- AgAlS2 (silver aluminum disulfide) [R-3m, #166]: GGA-PBEsol unit cell volume (hexagonal axes, 12 atoms) 231.1 Å³, volume per atom 19.26 Å³
- Ca3Rh2Cd4 [P-62m, #189]: r²SCAN unit cell volume (9 atoms) 204.6 Å³, volume per atom 22.73 Å³
- ordered Li3Mg0.2Cd0.8 [P4/mmm, #123]: r²SCAN cell volume 377.4 Å³, number of atoms in the cell 20
- BaO2 (barium peroxide) [Cmcm, #63]: PET-OMat-S (machine-learned potential) (remark: doubtful: it relaxed to a cell whose proportions differ from the given one's by over 8%) cell volume 261.4 Å³, number of formula units Z 4
- CdHg4Se4Te [I-4m2, #119]: HISS unit cell volume 597.4 Å³, number of formula units Z 2, volume per atom 29.87 Å³
- LaRhAl4Si2 [P4/mmm]: PET-MAD-S 1.6 (machine-learned potential) volume of the conventional unit cell 144.1 Å³, number of atoms in the cell 8
- Sc2PtSi [Amm2]: r²SCAN cell volume 148.7 Å³, number of formula units Z 2
- ordered Ta0.25Nb0.75 [Fm-3m, #225]: GGA-PBEsol conventional cell volume (16 atoms) 280.4 Å³, volume per atom 17.52 Å³